Calculated properties

r2SCAN meta-GGA predicts that Sr2TiTaO6 (I4/m) has a unit-cell volume of 250.6 Å³, a number of atoms in the cell of 20 and a volume per atom of 12.53 Å³. DFT (PBE) gives BaAl2TiSe6 (P1, No. 1) a unit cell volume (Z = 1) of 282.3 Å³.